compound	symmetry	theory	result
trigonal In5AlP5As	P3m1	rVV10	unit cell volume (12 atoms) 314.9 Å³
tetragonal MgZn2BeO4	I-42m	DFT-r2SCAN	unit cell volume (16 atoms) 165.8 Å³
orthorhombic ErFe4Ge2	Pnnm	DFT-PBE	unit cell volume 205.4 Å³; number of formula units Z 2
rhombohedral barium metastannate	R-3	MACE-MPA-0 (machine-learned potential)	unit cell volume (hexagonal axes) 507.0 Å³; number of atoms in the cell 30